Computed values

* a-Sn6Ge28Se66: r2SCAN (remark: a learned potential made the glass) low-frequency dielectric constant 9.819
* a-Ag10Ge12Sb18Se60: r2SCAN (remark: a learned potential made the glass) low-frequency dielectric constant 16.9
* amorphous Si71Al16B13 oxynitride with 33% N: r2SCAN (remark: a learned potential made the glass) low-frequency dielectric constant 5.915
* amorphous Sn66Hf18In16 oxide: r2SCAN (remark: a learned potential made the glass) low-frequency dielectric constant 15.457
* a-Ge32Se44S24: r2SCAN (remark: a learned potential made the glass) low-frequency dielectric constant 7.350
* amorphous Sb17Ge5Se58Te20: r2SCAN+rVV10 (remark: a learned potential made the glass) εs 27.1
* a-(Al2O3)0.491(Y2O3)0.361(SiO2)0.148: r2SCAN (remark: a learned potential made the glass) low-frequency dielectric constant 11.815